DFT results

[r2SCAN+U] monoclinic FeO(SO4) (space group C2/c): mean electron mass = 3.70 electron masses
[vdW-DF3-opt1] Zn4S3Te (space group I-42m): mean electron mass = 0.14 electron masses
[r2SCAN+rVV10] rhombohedral MnONH (space group R3m): mean electron mass = 1.90 electron masses
[DFT-r2SCAN] orthorhombic MgCdZn3O5 (space group Imm2): mean electron mass = 0.21 electron masses
[DFT-r2SCAN] orthorhombic Ca2PtO4 (space group Cmmm): mean electron mass = 1.70 electron masses
[DFT-r2SCAN] rhombohedral LiTbS2 (space group R-3m): mean electron mass = 0.47 electron masses
[rVV10] rhombohedral BiSnSbTe4 (space group R3m) (remark: doubtful: the gap is so narrow that the bands may be inverted): mean electron mass = 0.11 electron masses
[DFT-r2SCAN] trigonal potassium aluminum double tungstate (KAlW2O8) (space group P-3m1): mean electron mass = 6.00 electron masses
[rVV10] monoclinic Cd4Sb3AsBr4 (space group Cm) (remark: doubtful: the gap is so narrow that the bands may be inverted): mean electron mass = 0.15 electron masses
[mBJ] AgCd2SbSe4 (space group Cm) (remark: doubtful): mean electron mass = 0.72 electron masses
[DFT-r2SCAN] rhombohedral Be3Cd2Zn2S7 (space group R3m): mean electron mass = 0.32 electron masses
[DFT-r2SCAN] ThFeAsN (space group P4/nmm): mean electron mass = 0.72 electron masses
[DFT-r2SCAN] tetragonal Na2K2SSe (space group P4mm): mean electron mass = 0.30 electron masses
[r2SCAN+U] monoclinic manganese metagermanate: mean electron mass = 0.37 electron masses
[SCAN] rhombohedral Ca2SiGeO6 (space group R-3m), 2 + 2 superlattice: mean electron mass = 0.31 electron masses
[r2SCAN+U] rhombohedral MgNiF6 (space group R-3): mean electron mass = 11.00 electron masses
[r2SCAN+rVV10] Cd2Ge2As3P (space group C2): mean electron mass = 0.05 electron masses
[optB88-vdW] orthorhombic sodium tetraselenophosphate (Na3PSe4) (space group Pmn21): mean electron mass = 0.38 electron masses
[r2SCAN+rVV10] orthorhombic Cs3Pb2Cl4F3 (space group Imm2): mean electron mass = 0.56 electron masses
[optB88-vdW] monoclinic InBiS (space group C2/m), two-dimensional (2D) nanosheet, 2 layers: mean electron mass = 0.18 electron masses
[MS2] tetragonal Li2MnSiSe4 (space group I-42m), +0.75% biaxial strain in the (001) plane: mean electron mass = 1.76 electron masses
[r2SCAN+rVV10] Au(SeO3)Cl (space group P-1): mean electron mass = 1.30 electron masses
[DFT-r2SCAN] orthorhombic SrPb4Se5 (space group Immm) (remark: doubtful): mean electron mass = 0.35 electron masses
[DFT (LDA)] Ba2LuAsO6 (space group Fm-3m): mean electron mass = 0.37 electron masses